Task: estimate the Stillinger-Weber (force field) result for cadmium zinc telluride (CdZnTe2) [R3m, rhombohedral].
Answer: conventional cell volume (hexagonal axes) 372.2 Å³ and number of formula units Z 3

Q: What does DFT-r2SCAN give for GeMoSi3V [Amm2, orthorhombic]?
A: The conventional cell volume (12 atoms) is 161.4 Å³.

Q: What does DFT-PBEsol give for C4GeSi3 [P-43m, cubic]?
A: The conventional cell volume is 85.74 Å³, the number of atoms in the cell is 8 and the volume per atom is 10.72 Å³.

Q: What does HISS+SOC give for lanthanum copper indium oxide (LaCu2InO4) [P-3m1, trigonal]?
A: The conventional cell volume is 126.6 Å³ and the number of formula units Z is 1.

Q: What does DFT (LDA) give for dicobalt phosphide [Fm-3m, cubic]?
A: The conventional cell volume (Z = 4) is 129.7 Å³.

Task: estimate the DFT-PBEsol result for calcium titanium tin oxide (Ca2Ti2SnO8) [C2/m, monoclinic].
Answer: conventional cell volume 333.5 Å³, number of atoms in the cell 26 and volume per atom 12.83 Å³

Q: What does DFT-PBE give for iridium nickel silicide (IrNiSi2) [Pmc21, orthorhombic]?
A: The conventional cell volume (Z = 2) is 107.2 Å³ and the volume per atom is 13.40 Å³.

Task: estimate the DFT-r2SCAN result for magnesium thorium nitride (MgThN2) [R-3m, rhombohedral].
Answer: conventional cell volume (hexagonal axes, 24 atoms) 361.4 Å³ and volume per atom 15.06 Å³

Q: What does PET-MAD-S 1.6 (machine-learned potential) give for scandium yttrium aluminum nitride (Sc3Y2AlN6) [P3m1, trigonal]?
A: The conventional cell volume is 171.8 Å³ and the number of formula units Z is 1.

Task: estimate the MACE-MPA-0 (machine-learned potential) result for C2Sc4SeSn [P-6m2, hexagonal].
Answer: conventional cell volume (8 atoms) 139.1 Å³ and volume per atom 17.39 Å³

Task: estimate the DFT-r2SCAN result for B2CdO14P2Zn5 [P1, triclinic].
Answer: conventional cell volume (24 atoms) 270.1 Å³

Task: estimate the DFT-PBEsol result for chromium sulfide (Cr3S4) [C2/m, monoclinic] (remark: not the ground state).
Answer: conventional cell volume (Z = 2) 207.4 Å³

Q: What does DFT-PBEsol give for potassium sodium niobate [R3m, rhombohedral]?
A: The conventional cell volume (hexagonal axes) is 377.7 Å³ and the number of atoms in the cell is 30.

Q: What does DFT-r2SCAN give for A-type Y2O3 [P-3m1]?
A: The conventional cell volume (Z = 1) is 67.55 Å³.

Q: What does PET-OMat-S+D3(BJ) (machine-learned potential) give for Mg3S2Se2Zn [Fmm2, orthorhombic]?
A: The conventional cell volume is 743.6 Å³ and the number of formula units Z is 4.

Q: What does DFT (LDA) give for antiperovskite Ca3OPb [Pm-3m, cubic]?
A: The conventional cell volume (Z = 1) is 106.9 Å³.